germanium(IV) selenide (GeSe2) (P2_1/c) by r²SCAN+rVV10 → layer spacing in the crystal 5.92 Å, shortest contact between layers 3.55 Å
intermetallic Sr3Ga2 (I4/mmm) by r²SCAN+rVV10 → layer spacing in the crystal 11.10 Å, shortest contact between layers 4.48 Å
intermetallic Ba3CuAu (C2/m) by r²SCAN+rVV10 → layer spacing in the crystal 7.50 Å, shortest contact between layers 4.13 Å